DFT results

With r²SCAN, we obtain for IrPS [P2₁3] a maximum longitudinal piezoelectric coefficient e33* of 0.10 C m⁻², a longitudinal piezoelectric d constant maximised over direction of 0.4 pC/N, a maximum piezoelectric strain constant in shear of 0.8 pC/N, a hydrostatic d coefficient magnitude of 0.0 pC/N, a piezoelectric voltage constant g33 maximized over crystal orientation of 3.2 mV m/N and a (k_t²)_max of 0.0 %.
With r²SCAN+rVV10, we obtain for cubic Y₃Al₅O₁₂(110) covered by orthorhombic LaYO₃(100) a shortest film–substrate distance of 1.75 Å.